{"formula": "TiPd2Cu intermetallic", "sg": "I4/mmm", "xc": "GGA-PBEsol", "near-Fermi-level density of states (DOS, window half-width ≈ 0.2 eV) [states/eV per atom]": 0.466, "Fermi velocity averaged over the Fermi surface [10⁵ m/s]": 4.164, "shear modulus (VRH average) [GPa]": 81.64, "Young's modulus (Voigt–Reuss–Hill average) [GPa]": 214.7, "elastic tensor component C11 [GPa]": 258.5, "elastic tensor component C12 [GPa]": 166.0}
{"formula": "Rh2AgSn4 intermetallic", "sg": "R-3m", "case": "(10-11)-oriented surface, thickness t = 3.6 Å", "xc": "GGA-PBEsol", "near-Fermi-level density of states (DOS, window half-width ≈ 0.2 eV) [states/eV per atom]": 0.712}